Computed values

formula, space group, system, theory, remark, result, measured
ZnSeO₄·H₂O, "C2/c, monoclinic", -, r2SCAN, -, vibrational entropy (50 K) 12.6 J/(mol K); vibrational entropy (100 K) 43.2 J/(mol K); vibrational entropy (200 K) 103.5 J/(mol K); vibrational entropy (298 K) 153.9 J/(mol K); vibrational entropy (600 K) 267.3 J/(mol K); vibrational entropy (1000 K) 364.5 J/(mol K), -
intermetallic CuAgAl₂, "P4/mmm, tetragonal", -, r2SCAN, -, energy above hull 101 meV/atom; cohesive energy 3.55 eV/atom; states at Fermi level 0.33 per eV per atom; unenhanced Sommerfeld coefficient 3.08 mJ/(mol K²); density 6.32 g/cm³, -
CaNi2In2, P4/nmm, -, r2SCAN, -, energy above hull 115 meV/atom; cohesive energy 3.48 eV/atom; states at Fermi level 0.56 per eV per atom; unenhanced Sommerfeld coefficient 6.55 mJ/(mol K²); density 6.44 g/cm³, -
CrCo4Al5, P4/mmm, -, r2SCAN, -, energy above hull 23 meV/atom; cohesive energy 4.49 eV/atom; states at Fermi level 0.25 per eV per atom; unenhanced Sommerfeld coefficient 5.9 mJ/(mol K²); density 5.82 g/cm³, -
intermetallic Co₃IrNi, "Cm, monoclinic", -, PBEsol+DMFT, -, electronic heat capacity coefficient γ 45.555 mJ/(mol K²), -
"HfO₂-TiO₂-La₂O₃-SiO₂ glass (38.5 mol% TiO₂, 9.9 mol% La₂O₃ and 5.5 mol% SiO₂, balance HfO₂)", -, -, r2SCAN+rVV10, a learned potential made the glass, vibrational entropy at 300 K 2.38 k_B per atom; zero-point energy 69.6 meV/atom, -
Y₄InAlO (yttrium indium aluminum oxide), "Cmcm, orthorhombic", -, r2SCAN, -, energy above hull 75 meV/atom; cohesive energy 4.83 eV/atom; states at Fermi level 0.24 per eV per atom; unenhanced Sommerfeld coefficient 3.92 mJ/(mol K²); density 4.93 g/cm³, -
theta-tantalum(III) nitride (TaN), -, -, PBEsol, -, mean linear thermal expansion coefficient at 300 K 4.099 10⁻⁶/K; mean Grüneisen parameter at 300 K 1.546; heat capacity at constant pressure at 300 K 37.30 J/(mol K); entropy at 298.15 K 33.90 J/(mol K), "TaN (hcp): linear thermal expansion coefficient = 3.6 10⁻⁶/K; TaN (phase not stated): heat capacity = 42.1 J/(mol K) (298 K), standard entropy = 42.7 J/(mol K) (298 K)"
ZrTiSi, P-62m, -, PBEsol+DMFT, -, electronic heat capacity coefficient γ 4.560 mJ/(mol K²), -
intermetallic Ca₅Ag₂Ga, "I4/mcm, tetragonal", -, r2SCAN, -, energy above hull 0.0 meV/atom; cohesive energy 2.69 eV/atom; states at Fermi level 0.61 per eV per atom; unenhanced Sommerfeld coefficient 11.60 mJ/(mol K²); density 3.45 g/cm³, -
intermetallic ScNi₂Zn, "Fm3̄m, cubic", -, r2SCAN, -, energy above hull 48 meV/atom; cohesive energy 4.10 eV/atom; states at Fermi level 0.69 per eV per atom; unenhanced Sommerfeld coefficient 6.48 mJ/(mol K²); density 7.08 g/cm³, -
Mo₂AlC (molybdenum aluminum carbide), "R3̄m, rhombohedral", in the unit cell of Ti₂AlC, PBEsol+DMFT, -, electronic heat capacity coefficient γ 13.468 mJ/(mol K²), -
LiAuS, Fddd, -, r2SCAN, -, isochoric heat capacity (50 K) 24.6 J/(mol K); isochoric heat capacity (100 K) 41.7 J/(mol K); isochoric heat capacity (200 K) 61.5 J/(mol K); isochoric heat capacity (298 K) 68.1 J/(mol K); isochoric heat capacity (600 K) 72.9 J/(mol K); isochoric heat capacity (1000 K) 74.1 J/(mol K), -
TlYbInTe₃ (thallium ytterbium indium telluride), "Cmcm, orthorhombic", -, r2SCAN+rVV10, -, energy above hull 54 meV/atom; cohesive energy 3.34 eV/atom; states at Fermi level 0.47 per eV per atom; unenhanced Sommerfeld coefficient 6.66 mJ/(mol K²); density 7.24 g/cm³; formation energy with spin-orbit coupling -0.845 eV/atom, -
molybdenum hemicarbide (Mo2C), "P3̄1m, trigonal", -, r2SCAN, -, heat capacity at constant pressure at 300 K 61.5 J/(mol K); specific heat at 300 K 0.301 J/(g K); electrons part of heat capacity 1.2 J/(mol K), Mo2C (phase not stated): heat capacity = 60.2 J/(mol K) (298.15 K)
Y₆Si₂SbTe₃, "C2/m, monoclinic", -, r2SCAN+rVV10, -, energy above hull 4 meV/atom; cohesive energy 5.24 eV/atom; states at Fermi level 0.20 per eV per atom; unenhanced Sommerfeld coefficient 5.6 mJ/(mol K²); density 5.41 g/cm³; formation energy with spin-orbit coupling -1.401 eV/atom, -
intermetallic Pd₃Cu₁₂Au, "P4/mmm, tetragonal", -, r2SCAN, -, energy above hull 1 meV/atom; cohesive energy 3.99 eV/atom; states at Fermi level 0.32 per eV per atom; unenhanced Sommerfeld coefficient 12.0 mJ/(mol K²); density 10.59 g/cm³; formation energy with spin-orbit coupling -0.091 eV/atom, -
dirubidium disulfide (Rb2S2), "P6̄2m, hexagonal", -, r2SCAN+rVV10, -, vibrational entropy (50 K) 32.0 J/(mol K); vibrational entropy (100 K) 76.4 J/(mol K); vibrational entropy (200 K) 134.4 J/(mol K); vibrational entropy (298 K) 171.6 J/(mol K); vibrational entropy (600 K) 239.6 J/(mol K); vibrational entropy (1000 K) 290.0 J/(mol K), -
intermetallic Sr₃Ir₂Sn₂, "Pbcm, orthorhombic", -, r2SCAN, -, energy above hull 14 meV/atom; cohesive energy 4.35 eV/atom; states at Fermi level 0.38 per eV per atom; unenhanced Sommerfeld coefficient 6.23 mJ/(mol K²); density 7.78 g/cm³; formation energy with spin-orbit coupling -0.595 eV/atom, -
intermetallic YTi₂Al₄, "I4/mmm, tetragonal", -, r2SCAN, -, energy above hull 26 meV/atom; cohesive energy 4.46 eV/atom; states at Fermi level 0.61 per eV per atom; unenhanced Sommerfeld coefficient 10.08 mJ/(mol K²); density 3.77 g/cm³, -
intermetallic NiPtBi₂, "P3̄m1, trigonal", -, r2SCAN, -, energy above hull 75 meV/atom; cohesive energy 3.86 eV/atom; states at Fermi level 0.53 per eV per atom; unenhanced Sommerfeld coefficient 5.00 mJ/(mol K²); density 13.19 g/cm³; formation energy with spin-orbit coupling -0.043 eV/atom, -
LaGeS₃, "P2₁/c, monoclinic", -, r2SCAN, -, vibrational entropy (50 K) 18.5 J/(mol K); vibrational entropy (100 K) 55.5 J/(mol K); vibrational entropy (200 K) 116.5 J/(mol K); vibrational entropy (298 K) 160.0 J/(mol K); vibrational entropy (600 K) 242.5 J/(mol K); vibrational entropy (1000 K) 305.5 J/(mol K), -
La3Pd2Pt, Cmmm, -, r2SCAN, -, energy above hull 92 meV/atom; cohesive energy 5.18 eV/atom; states at Fermi level 0.76 per eV per atom; unenhanced Sommerfeld coefficient 10.80 mJ/(mol K²); density 9.27 g/cm³; formation energy with spin-orbit coupling -0.890 eV/atom, -
K4BeAs2, R-3m, -, r2SCAN+rVV10, -, vibrational entropy (50 K) 49.0 J/(mol K); vibrational entropy (100 K) 122.5 J/(mol K); vibrational entropy (200 K) 220.5 J/(mol K); vibrational entropy (298 K) 284.2 J/(mol K); vibrational entropy (600 K) 401.1 J/(mol K); vibrational entropy (1000 K) 489.3 J/(mol K), -